Computed values

Compound & Symmetry & Method & Remark & Result \\
\hline
CuSc$_2$O$_3$(TeO$_3$) & Pc & r2SCAN+rVV10 & the magnetic order is undecided & net magnetic moment 0.00 μB/formula unit \\
BaNiAs$_2$ & Cmcm & r²SCAN & - & total spin moment 0.00 μB per formula unit \\
Ca$_2$Ag$_2$MnNi$_7$ & Pm & PBEsol & another spin order may be lower & magnetic moment per formula unit 3.35 μB \\
Ru$_3$Rh & P6$_3$/mmc & PBEsol & - & net magnetic moment 0.00 μB/formula unit \\
CoPdNi$_2$N & P4/mmm & vdW-DF-cx & not the ground state & total magnetization per formula unit 0.00 μB \\
chalcopyrite zinc germanium dinitride & - & HSEsol & - & magnetic moment per formula unit 0.00 μB \\
Na$_3$LiPu$_2$Te$_6$ & C2/m & r2SCAN+rVV10 & - & magnetic moment 0.00 μB/formula unit \\
Cs$_4$Re$_2$O$_9$ & P4/n & r2SCAN0 & - & net moment 0.00 μB/formula unit \\
BaPd$_2$Se$_4$ & P2$_1$/m & r²SCAN & - & total spin moment 0.00 μB per formula unit \\
Cu$_2$MgSiTeSe$_3$ & Cm & r²SCAN & - & magnetic moment 0.00 μB/formula unit \\
CoAl$_3$O$_6$ & R3 & r²SCAN & - & magnetic moment 0.00 μB/formula unit \\
AgMnCdAlO$_4$ & I-4 & rSCAN & another spin order may be lower & net moment 5.00 μB/formula unit \\
cesium tetrabromopalladate (Cs$_2$PdBr$_4$) & Cmce & r2SCAN+rVV10 & - & magnetic moment per formula unit 0.00 μB \\
AgCo$_2$O$_4$ & Cm & r2SCAN+U & - & total magnetic moment per formula unit 0.00 μB \\
Mo$_3$Fe$_3$AlGe & Pm & PBEsol & another spin order may be lower & magnetic moment per formula unit 6.01 μB \\
iron palladium (FePd) & Pm-3m & PBEsol & not the ground state & magnetic moment 3.38 μB/formula unit \\